Calculated properties

Cu1 La1 Ra1 Te3 [Cmcm] / r2SCAN+rVV10 / normalized first moment of the occupied Te 5s projected density of states about the VBM -10.45 eV / electron occupation of the 5p subshell per tellurium atom 4.9 / normalized first moment of the occupied Te 5p projected density of states about the VBM -2.12 eV
Fe1 Pt2 [Cmcm], (001)-oriented surface, terminated by Fe1 Pt2 over Fe1 Pt2 / r2SCAN / outward displacement of the outermost Fe atoms relative to the slab centre -0.10 Å / outward displacement of the outermost Pt atoms relative to the slab centre -0.04 Å
BT2 [Pnma], neutral vacancy on the oxygen sublattice (V_O), O-rich chemical potential, lattice site 4c, frac. coords. [0.1, 0.25, 0.92] / r2SCAN / energy of formation with atoms fixed at their unrelaxed positions 6.35 eV / Δμ_tot 1.9 μ_B
In3Ga3NP4As [P1], -0.75% biaxial strain in the (010) plane / HSE06 / unit-cell parameter a 6.698 Å / b-axis length 6.795 Å / c-axis length 7.473 Å / density ρ 5.002 g/cm³ / average nearest-neighbor distance 2.247 Å / minimum first-shell distance around Ga 1.958 Å
La1 Ru1 Si3 [I4mm] / r2SCAN / shear modulus μ 66 GPa / modulus of elasticity 167 GPa
Al1 Ga3 O6 [P-1], native gallium interstitial (Ga_i) / HSE06 (remark: further charges may be stable) / E(3+/2+) - E_VBM 3.63 eV / E_CBM - E(3+/2+) 1.00 eV / E(2+/1+) - E_VBM 3.64 eV / E_CBM - E(2+/1+) 0.99 eV / E(1+/0) - E_VBM 4.59 eV / E_CBM - E(1+/0) 0.04 eV
Cr1 O2 Sr1 [P4/mmm], +2% biaxial (100) strain at constant perpendicular cell length / PBEsol / magnetization M 0.00 μB per atom
Ag1 Rb3 S2 [R-3c] / HSE06 / theoretical band-gap energy 3.18 eV
Ga2 Ge2 La1 [P-3m1] / r2SCAN / atomic volume 22.8 Å³ per atom
GeTe [Cmcm], (010) surface / r2SCAN+rVV10 / E_vac − EF 4.53 eV [expt.: GeTe (R3m): work function = 4.8 eV (2e+20 carriers per cm³, p-type, from Al-Al2O3-GeTe junction, tunnelling)]
Ni3 Ti2 [I4/mmm] / HSE06 / theoretical band-gap energy 0.00 eV
CaNiAl4 [Cmcm] / r2SCAN / magnetization M 0.00 μB per atom